Calculated properties

r²SCAN gives C$_3$H$_8$N$_4$O$_2$ (P2$_1$/c, No. 14) a r2SCAN gap without the coupling of 3.47 eV.

r²SCAN predicts that TiMnRhSi (F-43m, No. 216) has a r2SCAN gap without the coupling of 0.62 eV.

r²SCAN gives YS$_2$ (Pnma, No. 62) a r2SCAN gap without the coupling of 0.56 eV.

r²SCAN predicts that BaSrGa$_4$O$_8$ (Imm2, No. 44) has a r2SCAN gap without the coupling of 3.86 eV.

r²SCAN predicts that Fr$_2$PdH$_6$ (Fm-3m, No. 225) has a r2SCAN gap without the coupling of 3.76 eV.